{"formula": "CuAlI4", "sg": "P-42c", "xc": "DFT (PBE)", "total magnetic moment per atom [μB/atom]": 0.00}
{"formula": "NiCs₄O₂Br₃", "sg": "P1̄, #2", "xc": "r²SCAN+U", "remark": "the magnetic order is undecided", "total magnetic moment per atom [μB/atom]": 0.10}